At the r2SCAN+U level, LiCrMo2O8 [P2] shows a computed bandgap of 2.17 eV.